DFT results

formula	symmetry	system	theory	remark	result	experiment
Mg$_3$Ir$_2$In$_2$	R$\bar{3}$m	-	DFT-r2SCAN	-	optical absorption per unit volume of a small spherical particle in water between 400 and 700 nm 20 μm²/μm³; optical absorption per unit volume of a small spherical particle in water between 700 and 1350 nm 5.5 μm²/μm³	-
InGa6P7	Imm2	+0.8% biaxial strain in the (001) plane	DFT-r2SCAN	-	static k value 11.8	-
C$_{13}$H$_{10}$ClNO	P$\bar{1}$	-	r²SCAN+rVV10	-	electron m* at 12° relative to [10$\bar{1}$] 4.0 m0; electron effective mass m* along a direction tilted 31° from the reciprocal axis a* 4.8 m0; effective electron mass at 7° to the b* axis 29 m0	-
La$_2$V$_2$N$_5$	C2/m	-	DFT-r2SCAN	-	La-5d N(E$_F$) per eV per La atom 0.21; La-4f N(E$_F$) per eV per La atom 0.045; V-3d N(E$_F$) per eV per V atom 0.79; N-2p N(E$_F$) per eV per N atom 0.12	-
MnCuPtAu	Pmmm	-	DFT-PBEsol	-	V/N 14.3 Å^3/atom	-
Ti4C2GeZn	P-6m2	on the lattice of Ti4C2GeSn	PBEsol+DMFT	-	calculated band gap E$_g$ 0.00 eV	-
CsLiPuS3	P21/m	-	DFT-HSE06	-	calculated band gap E$_g$ 1.77 eV	-
KAgHfS$_3$	P2$_1$/m	-	DFT-r2SCAN	-	elastic stiffness C44 28.1 GPa; elastic stiffness C55 22.3 GPa; elastic stiffness C66 23.1 GPa; elastic stiffness C15 -2.5 GPa; elastic stiffness C25 4.6 GPa; elastic stiffness C35 19.4 GPa	-
Sc$_3$Zr$_3$MnSb$_2$	P$\bar{6}$2m	-	DFT-r2SCAN	-	Zr–Mn nearest-neighbor distance 2.68 Å; Zr–Sb nearest-neighbor distance 3.01 Å; Sc–Mn nearest-neighbor distance 3.06 Å	-
Rh3CuB2	#12	-	DFT-r2SCAN	-	absorptive part of the interband relative permittivity at 3 eV 13; absorptive part of the interband relative permittivity at 5 eV 8.5	-
AgCuAl2Se4	I-42m	Ag vacancy	r²SCAN with HSE06 band edges	-	ε(0/1-) − E$_v$ 0.14 eV; E$_c$ − ε(0/1-) 1.60 eV	-
Mg2FeF6	P42/mnm	at 300 K	r²SCAN+U	-	intragrain lattice thermal conductivity along a for a grain size of 100 nm 7.6 W/(m K); b-axis lattice thermal conductivity of a single 100 nm grain 7.6 W/(m K); lattice thermal conductivity κ$_L$ of an individual 100 nm crystallite along the c axis 8.3 W/(m K)	-
CrAu$_3$	Pm$\bar{3}$m	-	DFT-r2SCAN	without LO-TO splitting	highest phonon wavenumber at q = 0 (without LO–TO splitting) 178 cm-1	-
MgMnPd$_6$	I4mm	-	DFT-r2SCAN	-	bulk elastic modulus 151 GPa	-
ordered CdTe$_{0.75}$Se$_{0.25}$	Pmm2	hole-type charge carriers	HSE06 + SOC	-	Seebeck coefficient (1e+18 cm⁻³ doping, 600 K) 558 uV/K; Seebeck coefficient (1e+19 cm⁻³ doping, 600 K) 363 uV/K; Seebeck coefficient (1e+20 cm⁻³ doping, 600 K) 188 uV/K; Seebeck coefficient (1e+21 cm⁻³ doping, 600 K) 55 uV/K	-
LaRu$_2$Ga$_2$B	P4/mmm	-	DFT-r2SCAN	-	La 5d orbital occupancy per atom 2.0; occupied La 5d band center relative to the Fermi level -2.95 eV; La 4f orbital occupancy per atom 0.2; occupied La 4f band center relative to the Fermi level -1.67 eV; Ru 4d orbital occupancy per atom 7.3; occupied Ru 4d band center relative to the Fermi level -2.68 eV	-
Ba3In2O5Cl2	I4/mmm	-	DFT-HSE06	-	calculated band gap E$_g$ 2.93 eV	-
β-strontium carbodiimide	R$\bar{3}$m	Y$_{Sr}$ center, under the most favorable growth conditions for the defect	r²SCAN with HSE06 band edges	-	energy of defect formation with the Fermi level at the gap centre 0.03 eV	-
Zn$_2$LuSbO$_6$	C2/m	-	AM05	-	calculated band gap E$_g$ 1.64 eV	-
C$_{12}$H$_8$BrFO	Cc	-	r²SCAN+rVV10	-	elastic stiffness C11 14.9 GPa; elastic stiffness C12 11.4 GPa; elastic stiffness C13 9.4 GPa; elastic stiffness C22 19.5 GPa; elastic stiffness C23 8.1 GPa; elastic stiffness C33 16.5 GPa	-
beta′-MoO3	P21/c	-	DFT-r2SCAN	-	elastic stiffness C11 139 GPa; elastic stiffness C12 9.6 GPa; elastic stiffness C13 5.2 GPa; elastic stiffness C22 74.9 GPa; elastic stiffness C23 15.0 GPa; elastic stiffness C33 62.3 GPa	-
BaSr5As4	C2/m	-	r²SCAN+rVV10	-	elastic stiffness C46 0.2 GPa	-
ordered ScMg$_{0.5}$Zn$_{2.5}$	Amm2	-	DFT-r2SCAN	-	elastic stiffness C11 154 GPa; elastic stiffness C12 57.7 GPa; elastic stiffness C13 36.5 GPa; elastic stiffness C22 105 GPa; elastic stiffness C23 66.1 GPa; elastic stiffness C33 128 GPa	-
hafnium germanate	Cmmm	5 GPa	WC	-	calculated band gap E$_g$ 1.71 eV	-
Ir$_2$CoZn	C2/m	ferromagnetic alignment	BLYP	-	total magnetic moment per atom 0.53 μB/atom	-
LaPtSbO6	P312	-	DFT-r2SCAN	-	electronic dielectric constant 4.53; ionic permittivity 8.72; refraction index 2.13; n$_{max}$ − n$_{min}$ 0.212; electronic zero-frequency reflectivity R(0) 0.130; optical polarizability 16.2 Å³ per formula unit	-
RhPdZnGa	-	thin film exposing the (110) face, roughly 8 Å in thickness, outermost Ga sites occupied by Al	DFT-PBEsol	-	mean nearest-neighbour distance 2.550 Å; z$_{max}$ − z$_{min}$ of the atomic positions 6.750 Å; minimum distance d$_{min}$ from a substitution site to any atom in the rest of the slab 2.580 Å	-
InAl$_2$As$_3$	Cc	As$_{Al}$ center, Wyck. 4a, frac. coords. 0.0 0.42 1	r²SCAN+rVV10 with HSE06 band edges	-	no-phonon line energy for hole trapping by the defect in charge state 0 1.04 eV; structural relaxation energy after a defect of charge 0 captures a hole 0.14 eV; mean energy of the phonons coupled to hole capture by a centre of charge 0 28 meV; lower-bound estimate of the Huang–Rhys parameter S for hole trapping in charge state 0 4.8; classical NMP hole-capture barrier (initial charge state 0) 1.53 eV; emission maximum assuming radiative hole capture by a center of charge 0 0.91 eV	-
Sc$_3$Zn$_2$	P4/mmm	-	DFT-r2SCAN	-	average Bader volume of Sc 15.4 Å^3; average Bader volume of Zn 25.6 Å^3	-
BaP2	Pc	-	r²SCAN+rVV10	-	P–P nearest-neighbor distance 2.19 Å; Ba–P nearest-neighbor distance 3.23 Å	-
ZrO2	P42/nmc	+1% uniaxial strain along [100]	LAK	-	calculated band gap E$_g$ 4.64 eV	unstrained ZrO2 (tetragonal, P42/nmc): band gap = 5.8 eV
melt-quenched amorphous 63.9ZrO$_2$·19La$_2$O$_3$·17Y$_2$O$_3$	-	-	r²SCAN+rVV10	a learned potential made the glass	dens. 5.68 g/cm3	-